Co$_3$Pt$_4$Cu [P4/mmm, no. 123]
functional: PBEsol+DMFT
linear specific heat coefficient γ: 150.00 mJ/(mol K²)

WSi [P4/nmm, no. 129]
functional: r²SCAN, harmonic, at constant volume
isochoric heat capacity at 298 K from r2SCAN harmonic lattice dynamics: 43.6 J/(mol K)